{"formula": "Mg₂NF(001) with a tetragonal GeO₂(100) overlayer", "xc": "r2SCAN+rVV10 with HSE06 band edges", "valence offset (film less substrate) [eV]": -2.07, "conduction offset (film less substrate) [eV]": -1.99}